Crystal  Symmetry  Functional  Remark  Result
MgAl2O4  Cmcm  r²SCAN  -  unit-cell volume (28 atoms) 238.6 Å³
B₂NP  Pmn2₁  GFN1-xTB (tight binding)  -  unit cell volume (Z = 2) 70.50 Å³
Hf₂GeSiTe₂  P4̄m2  PET-MAD-S 1.6 (machine-learned potential)  doubtful: it relaxed to a cell whose proportions differ from the given one's by over 8%  unit cell volume 138.3 Å³; number of formula units Z 1
AlVP₄O₁₄  P1̄  r2SCAN+rVV10  -  cell volume (40 atoms) 478.8 Å³
SrBaAs₃  Pnna  r2SCAN+rVV10  -  volume of the conventional unit cell 575.8 Å³; number of atoms in the cell 20
strontium (Sr)  Im3̄m  PBE  -  cell volume V 108.3 Å³; number of atoms in the cell 2
Ga₄NP₂As  Pmm2  LDA  -  unit cell volume 142.4 Å³; number of formula units Z 1
MgSnO₂  P4mm  PBE+D3(BJ)  -  volume of the conventional unit cell (Z = 1) 68.75 Å³; volume per atom 17.19 Å³
SiTeS  P2₁/c  HSE06  -  unit cell volume (12 atoms) 408.5 Å³
CuIr₂Hf  I4/mmm  LDA  -  unit-cell volume 116.6 Å³; number of atoms in the cell 8
Cu₂LaAsP  Cmcm  r²SCAN  -  conventional cell volume 357.3 Å³; number of atoms in the cell 20
matlockite-type CaFCl  -  rev-vdW-DF2  -  unit cell volume (Z = 2) 102.1 Å³
Mg2Y2Pd8SnPb3  Cm  SevenNet-0 (machine-learned potential)  -  unit cell volume 621.3 Å³; number of atoms in the cell 32
W₄TaNbCN₅  Pm  r²SCAN  -  conventional cell volume (12 atoms) 125.0 Å³; volume per atom 10.42 Å³
Al₂Cu₂S₃Te  C2  r²SCAN  -  cell volume (16 atoms) 325.4 Å³; volume per atom 20.34 Å³
HgCdSe₂  P3m1  Stillinger-Weber (force field)  -  volume of the unit cell 111.7 Å³; number of formula units Z 1